Simulation summary

1. YCu3P2 (space group C2/m, No. 12): DFT-r2SCAN energy above the hull (EAH) 59 meV/atom, cohesion energy 4.41 eV/atom, density of states at the Fermi level 0.12 per eV per atom, unenhanced Sommerfeld coefficient γ 1.74 mJ/(mol K²), mass density 6.05 g/cm³
2. Y3FeIn2Al3 (space group P-62m, No. 189): DFT-r2SCAN energy above the hull (EAH) 69 meV/atom, cohesion energy 4.09 eV/atom, density of states at the Fermi level 0.28 per eV per atom, unenhanced Sommerfeld coefficient γ 5.94 mJ/(mol K²), mass density 5.37 g/cm³
3. Sr6HoSc(BO3)6 (space group R-3): DFT-r2SCAN vibrational entropy S_vib at T = 50 K 45 J/(mol K), vibrational entropy S_vib at T = 100 K 170 J/(mol K), vibrational entropy S_vib at T = 200 K 416 J/(mol K), vibrational entropy S_vib at T = 298 K 614 J/(mol K), vibrational entropy S_vib at T = 600 K 1046 J/(mol K), vibrational entropy S_vib at T = 1000 K 1418 J/(mol K)
4. NiIrAu (space group P4/nmm, No. 129): DFT-r2SCAN energy above the hull (EAH) 68 meV/atom, cohesion energy 5.01 eV/atom, density of states at the Fermi level 0.77 per eV per atom, unenhanced Sommerfeld coefficient γ 5.46 mJ/(mol K²), mass density 17.53 g/cm³, energy of formation including the spin-orbit interaction 0.040 eV/atom
5. YFeGa (space group C2/m): DFT-r2SCAN energy above the hull (EAH) 243 meV/atom, cohesion energy 4.14 eV/atom, density of states at the Fermi level 0.59 per eV per atom, unenhanced Sommerfeld coefficient γ 4.17 mJ/(mol K²), mass density 6.11 g/cm³
6. TaCoNi (space group I4mm, No. 107), (100) surface plane, 4.7 Å thick film: PBEsol+DMFT Sommerfeld constant 21.645 mJ/(mol K²)
7. Ni9ZnAs2 (space group I4/mmm, No. 139): DFT-r2SCAN energy above the hull (EAH) 63 meV/atom, cohesion energy 4.20 eV/atom, density of states at the Fermi level 0.59 per eV per atom, unenhanced Sommerfeld coefficient γ 16.8 mJ/(mol K²), mass density 9.23 g/cm³
8. Sr3Cu2Au4 (space group C2/m, No. 12): DFT-r2SCAN energy above the hull (EAH) 36 meV/atom, cohesion energy 3.58 eV/atom, density of states at the Fermi level 0.34 per eV per atom, unenhanced Sommerfeld coefficient γ 7.20 mJ/(mol K²), mass density 8.92 g/cm³, energy of formation including the spin-orbit interaction -0.594 eV/atom
9. Fe2Pd3Pt4 (space group C2/m, No. 12): DFT-r2SCAN energy above the hull (EAH) 16 meV/atom, cohesion energy 5.15 eV/atom, density of states at the Fermi level 0.71 per eV per atom, unenhanced Sommerfeld coefficient γ 15.12 mJ/(mol K²), mass density 15.29 g/cm³, energy of formation including the spin-orbit interaction -0.209 eV/atom
10. Y2Pd2Ag3 (space group C2/m): DFT-r2SCAN energy above the hull (EAH) 30 meV/atom, cohesion energy 4.11 eV/atom, density of states at the Fermi level 0.43 per eV per atom, unenhanced Sommerfeld coefficient γ 7.07 mJ/(mol K²), mass density 8.37 g/cm³
11. BaSO3 (space group P21/m): DFT-r2SCAN frequency of the lowest Γ-point optical mode (negative values denote imaginary frequencies) 77.88 cm⁻¹, mean linear thermal expansivity at 300 K 17.95 ppm/K, Grüneisen coefficient at a temperature of 300 K 1.540, constant-pressure heat capacity (Cp) at 300 K 94.80 J/(mol K), entropy at 298.15 K 119.35 J/(mol K)
12. Ag2Ga with palladium occupying 4 out of 18 silver sites: DFT-r2SCAN ΔV/V on formation from the elements -7.91 %, energy of formation ΔEf -0.181 eV/atom, energy with respect to the most stable combination of other phases 0.026 eV/atom
13. NbNi5 (space group P-1): PBEsol+DMFT Sommerfeld constant 13.464 mJ/(mol K²)
14. cubic Laves phase ZrMn2: PBEsol+DMFT Sommerfeld constant 29.754 mJ/(mol K²)
15. La5NSe4 (space group I4/mmm, No. 139): r2SCAN+rVV10 energy above the hull (EAH) 83 meV/atom, cohesion energy 5.73 eV/atom, density of states at the Fermi level 0.46 per eV per atom, unenhanced Sommerfeld coefficient γ 10.9 mJ/(mol K²), mass density 6.44 g/cm³
16. Ho2Co3Ge5 (space group C2/c, No. 15): DFT-r2SCAN energy above the hull (EAH) 0.0 meV/atom, density of states at the Fermi level 0.41 per eV per atom, unenhanced Sommerfeld coefficient γ 9.8 mJ/(mol K²), mass density 9.10 g/cm³, μ_net without 4f moments 1.28 μB per formula unit
17. Ag6GeO4(SO4) (space group I4_1/amd, No. 141): DFT-r2SCAN CV,m at 50 K 117 J/(mol K), CV,m at 100 K 194 J/(mol K), CV,m at 200 K 270 J/(mol K), CV,m at 298 K 314 J/(mol K), CV,m at 600 K 368 J/(mol K), CV,m at 1000 K 387 J/(mol K)
18. Ta4TiVFe2 (space group P4/mmm, No. 123): PBEsol+DMFT Sommerfeld constant 18.840 mJ/(mol K²)
19. Cu15ZnAl4 (space group P4/mmm, No. 123): DFT-r2SCAN energy above the hull (EAH) 8 meV/atom, cohesion energy 3.88 eV/atom, density of states at the Fermi level 0.28 per eV per atom, unenhanced Sommerfeld coefficient γ 13.4 mJ/(mol K²), mass density 7.77 g/cm³
20. Zr3Rh2IrZn3 (space group P-62m, No. 189): DFT-r2SCAN energy above the hull (EAH) 97 meV/atom, cohesion energy 5.05 eV/atom, density of states at the Fermi level 0.69 per eV per atom, unenhanced Sommerfeld coefficient γ 14.58 mJ/(mol K²), mass density 9.50 g/cm³, energy of formation including the spin-orbit interaction -0.661 eV/atom
21. SrCu4Au3O12 (space group Im-3, No. 204): DFT-r2SCAN energy above the hull (EAH) 61 meV/atom, cohesion energy 3.79 eV/atom, density of states at the Fermi level 0.45 per eV per atom, unenhanced Sommerfeld coefficient γ 21.0 mJ/(mol K²), mass density 8.87 g/cm³, energy of formation including the spin-orbit interaction -0.727 eV/atom
22. Sr3AlSi3 (space group C2/m): DFT-r2SCAN energy above the hull (EAH) 47 meV/atom, cohesion energy 3.75 eV/atom, density of states at the Fermi level 0.24 per eV per atom, unenhanced Sommerfeld coefficient γ 3.92 mJ/(mol K²), mass density 3.38 g/cm³
23. GeO2 (space group I-42d): DFT-r2SCAN vibrational entropy S_vib at T = 50 K 6.0 J/(mol K), vibrational entropy S_vib at T = 100 K 16.8 J/(mol K), vibrational entropy S_vib at T = 200 K 39.0 J/(mol K), vibrational entropy S_vib at T = 298 K 57.6 J/(mol K), vibrational entropy S_vib at T = 600 K 99.6 J/(mol K), vibrational entropy S_vib at T = 1000 K 135.0 J/(mol K); vs observed: GeO2 (phase not stated): standard entropy 39.7 J/(mol K) (298 K)
24. ZrPtCuIn (space group F-43m, No. 216): DFT-r2SCAN energy above the hull (EAH) 35 meV/atom, cohesion energy 5.08 eV/atom, density of states at the Fermi level 0.34 per eV per atom, unenhanced Sommerfeld coefficient γ 3.24 mJ/(mol K²), mass density 11.19 g/cm³, energy of formation including the spin-orbit interaction -0.656 eV/atom